First-principles data

| formula | space group | functional | remark | result |
|---|---|---|---|---|
| orthorhombic CaRu2GeP | Fmm2 | PET-MAD-S 1.6 (machine-learned potential) | - | volume of the conventional unit cell (Z = 4) 339.2 Å³ |
| trigonal Ni3P2Se8 | P-3m1 | r2SCAN+rVV10 | - | conventional cell volume 307.8 Å³; number of formula units Z 1 |
| AgSO3 | P21/m | SevenNet-0 (machine-learned potential) | doubtful: it relaxed to a cell whose proportions differ from the given one's by over 8% | volume of the unit cell 268.3 Å³; number of atoms in the cell 20; volume per atom 13.42 Å³ |
| tetragonal MgAuCu2 | I4/mmm | MACE-MPA-0 (machine-learned potential) | - | unit cell volume (Z = 2) 118.9 Å³ |